Simulation summary

Task: estimate the DFT-r2SCAN result for CdMnGa4S8 (P-4, tetragonal).
Answer: E_hull 1 meV per atom, cohesive energy 3.69 eV per atom and mass density 3.73 g/cm^3

Task: estimate the DFT-r2SCAN result for Ti6CS2 (C2/m, monoclinic).
Answer: free-carrier plasma frequency 2.75 eV, rms Fermi velocity ⟨v_F²⟩^(1/2) 2.58 ×10⁵ m/s, ρλ 17.7 ×10⁻¹⁶ Ω m², smallest principal plasma frequency 2.22 eV, maximum plasma frequency 3.24 eV and ρ × λ (best axis) 12.4 ×10⁻¹⁶ Ω m²

Q: What does DSH give for BiTeF (R-3m, rhombohedral)?
A: The calculated energy gap is 0.79 eV.

Q: What does r²SCAN+rVV10 give for I4/mcm CuAl2(211) on Fm-3m ErSb(100)?
A: The ideal work of separation is 1.32 J/m2, the shortest interatomic distance across the interface is 2.58 Å and the work function difference (CuAl2 minus ErSb) is 0.0822 eV.

Q: What does DFT-r2SCAN give for Y5S6 (C2/m, monoclinic)?
A: The single-crystal elastic constant C11 is 142 GPa, the single-crystal elastic constant C12 is 37.7 GPa, the single-crystal elastic constant C13 is 54.4 GPa, the single-crystal elastic constant C22 is 143 GPa, the single-crystal elastic constant C23 is 54.7 GPa and the single-crystal elastic constant C33 is 125 GPa.

Q: What does DFT-r2SCAN give for V5W2Mo5 (C2/m, monoclinic)?
A: The position of the reflectivity dip is 390 nm and the reflectivity at the dip wavelength is 54 %.

Q: What does DFT-r2SCAN give for the SrRuO4(1 0 1) surface (I4_1/a, tetragonal) (outermost layer O, subsurface O, Ru and O)?
A: The O surface-atom displacement along the outward normal, referenced to the slab center is -0.04 Å.

Q: What does DFT-HSE06 give for Na2LaNpO6 (P21/c)?
A: The calculated energy gap is 3.14 eV.

Q: What does DFT-PBEsol give for the (11-20) surface of HfNb2VN4 (P3m1) (7.4 Å film)?
A: The density of states within about 0.2 eV of the Fermi energy is 0.593 states/eV per atom, the spin polarization P close to the Fermi level is -7.87 % and the largest single-site spin moment (m_max) is 0.859 μB.

Q: What does DFT-r2SCAN give for Ni5CuZn4 (P4/mmm, tetragonal)?
A: The minimum Ni–Cu interatomic distance is 2.44 Å and the minimum Ni–Zn interatomic distance is 2.45 Å.

Q: What does DFT-r2SCAN give for beta-LuAlB4?
A: The spectral width of the indefinite-permittivity range is 0.00 eV and the mean imaginary dielectric constant ε₂ due to interband transitions at wavelengths of 800 to 2500 nm is 27.

Q: What does r²SCAN+rVV10 give for AlSiTe3 (P-31m)?
A: The Vzz(Al) is -0.119 ×10²¹ V/m², the EFG asymmetry (Al) is 0.00, the absolute value of eQV_zz/h at the aluminum nucleus is 0.422 MHz, the highest ν_NQR(Al) is 0.126 MHz, the Vzz(Si) is -2.98 ×10²¹ V/m² and the EFG asymmetry (Si) is 0.00.